First-principles data

r²SCAN+rVV10 shifted to the HSE06 gap gives C4H10CaN2O5 in P-1 a refractive index in the long-wavelength limit of 1.61, a high-frequency dielectric constant of 2.58, a real part of the complex refractive index at 589 nm of 1.62, a birefringence in the long-wavelength limit of 0.104, a refractive-index anisotropy at 589 nm of 0.110 and a constringence of 63.